Computed values

HfCoRhIn (space group F$\bar{4}$3m) by DFT (r2SCAN) → largest local spin moment inside an integration sphere 1.52 μB
Sc$_2$S$_3$ (space group P$\bar{1}$) by DFT (r2SCAN) → effective hole mass at 15 degrees from the direction perpendicular to the a–c plane 0.55 mₑ, hole eff. mass (13° from a) 0.56 mₑ, effective hole mass along the ab-plane normal 3.1 mₑ
K$_4$PbNp$_3$O$_{12}$ (space group Im$\bar{3}$m) by DFT (r2SCAN) → average electron effective mass 2.90 mₑ
C$_{11}$H$_{19}$Cl$_2$NO$_3$RuS$_2$ (space group P$\bar{1}$) by r²SCAN with spin–orbit coupling → energy separation of the spin-split valence bands 0.00 meV, valence-band linear Rashba/Dresselhaus spin-splitting coefficient 0.00 eV Å, conduction-band spin splitting Δ$_c$ 0.00 meV, conduction-band spin-splitting coefficient α 0.00 eV Å
Y$_2$Be$_2$SiO$_7$ (space group P$\bar{4}$2$_1$m), absolute temperature 600 K by DFT (r2SCAN) → lattice contribution to the thermal conductivity along a within one grain of size 100 nm 3.5 W/(m·K), intragrain lattice thermal conductivity along b for a grain size of 100 nm 3.5 W/(m·K), lattice thermal conductivity κ$_L$ of an individual 100 nm crystallite along the c axis 2.6 W/(m·K)
Y$_3$Ni$_6$Ga$_2$ (space group Im$\bar{3}$m) by DFT (r2SCAN) → superconducting gap parameter Δ 0.047 meV, λ$_L$ 110 nm, ξ 690 nm, phonon-enhanced Sommerfeld coefficient 22 mJ/(K² mol of formula units), DOS at E$_F$ summed over both spin channels 0.60 per eV per atom, plasma energy ħω_p 2.2 eV
Dy3PbC (space group Pm-3m) by DFT (r2SCAN) → electronic density of states at the Fermi level N(E$_F$) 0.41 per eV per atom
orthorhombic PtO$_2$(100) grown on tetragonal Ga$_2$AsP(112) [zincblende (110)] by r²SCAN+rVV10 with HSE06 band edges → valence band discontinuity ΔE$_v$ (positive if higher in PtO$_2$) -0.625 eV, conduction band discontinuity ΔE$_c$ (positive if higher in PtO$_2$) -0.272 eV
PbRuO$_3$ (space group Pnma), at 4 GPa by DFT (PBEsol) → calculated density 10.00 g/cm^3, mean nearest-neighbour (NN) spacing 2.074 Å, volumetric strain -2.057 %
TlMnF4 (space group C2/c) by r²SCAN+U → avg. Bader charge (Tl) 0.90 e, avg. Bader charge (Mn) 2.05 e, avg. Bader charge (F) -0.74 e
Ga$_2$AlBP$_4$ (space group R3m), (11$\bar{2}$0)-plane biaxial strain: -2.25% by DFT (r2SCAN) → wavenumber of the lowest-lying optical phonon at the Brillouin zone centre (negative if imaginary) 71.02 cm⁻¹
Rb$_3$AgCd$_2$F$_9$ (space group P$\bar{3}$m1) by DFT (r2SCAN) → μ_0M_s 0.046 T, spin polarization at the Fermi level -100 %